Simulation summary

compound & symmetry & theory & result \\
\hline
InLaH6 & R-3m & optB86b-vdW & unit-cell volume (hexagonal axes) 257.3 Å³; number of formula units Z 3; volume per atom 10.72 Å³ \\
hexagonal zinc telluride & P63mc & RPBE & cell volume V (4 atoms) 122.4 Å³ \\
Ga2BiLaO6 & R3 & BLYP & cell volume V (hexagonal axes) 392.9 Å³; number of atoms in the cell 30 \\
BiAg2NaS4 & I-42m & SevenNet-l3i5 (machine-learned potential) & volume of the conventional unit cell 427.3 Å³; number of formula units Z 2 \\
BST 50/50 & Pm & PBEsol & volume of the unit cell (10 atoms) 123.2 Å³ \\
Bi2Zn4S & P4/mmm & PBEsol & cell volume V 167.5 Å³; number of atoms in the cell 7 \\
C8H8Cu3Na2O16 & P-1 & r²SCAN+U+rVV10 & conventional cell volume 410.7 Å³; number of atoms in the cell 37 \\
ZrNi3O5 & Pca21 & r²SCAN+U & unit cell volume (72 atoms) 746.6 Å³ \\
SnCd2Rh3 & Cmmm & r2SCAN & conventional cell volume (12 atoms) 196.0 Å³ \\
ZrSiO4 & P321 & SevenNet-0 (machine-learned potential) & unit cell volume 248.0 Å³; number of formula units Z 2 \\
LiAg & Fd-3m & LDA & unit cell volume (32 atoms) 488.1 Å³ \\
LaClAt2 & R3m & r²SCAN+D3(BJ) & unit-cell volume (hexagonal axes) 474.7 Å³; number of formula units Z 3 \\